Computed values

According to PBE+D3(BJ), hexagonal SnMoSe₂Te₂ (P6̄m2) has a unit cell volume of 143.2 Å³ and a number of formula units Z of 1.

At the r²SCAN level, monoclinic TlAuI₆ (C2/m) shows a unit cell volume (Z = 2) of 680.8 Å³.

At the MACE-MPA-0+D3(BJ) (machine-learned potential) level, Pb2Nd2ZnW2O12 (R-3) shows a unit cell volume (hexagonal axes) of 751.8 Å³ and a number of atoms in the cell of 57.

At the PBEsol level, tetragonal FeInGaSe₄ (I4̄) shows a unit cell volume of 349.0 Å³, a number of formula units Z of 2 and a volume per atom of 24.93 Å³.

At the r2SCAN+U level, trigonal InNpSnCl₆ (P3̄1c) shows a unit cell volume (18 atoms) of 616.0 Å³ and a volume per atom of 34.22 Å³.

According to r2SCANh, YScSe2 (R-3m) has a unit cell volume (hexagonal axes) of 263.8 Å³ and a number of formula units Z of 3.

At the r2SCANh level, tetragonal PbTiO3 (P4mm) shows a unit cell volume (Z = 1) of 65.85 Å³.

At the HSE06 level, triclinic Hf₃ZrO₈ (P1) shows a unit cell volume of 134.0 Å³ and a number of formula units Z of 1.

According to PBE, cubic GeTe (Fm3̄m) has a unit cell volume (8 atoms) of 217.7 Å³.

According to HSEsol, orthorhombic YWB₄ (Pbam) has a unit cell volume of 248.4 Å³, a number of formula units Z of 4 and a volume per atom of 10.35 Å³.

According to LDA, rhombohedral Nb₂Ni₃Ag (R3̄m) (remark: doubtful) has a unit cell volume (hexagonal axes) of 239.3 Å³, a number of atoms in the cell of 18 and a volume per atom of 13.30 Å³.

At the PET-OMat-S (machine-learned potential) level, orthorhombic B₂PAs (Pmc2₁) shows a unit cell volume of 102.7 Å³ and a number of formula units Z of 2.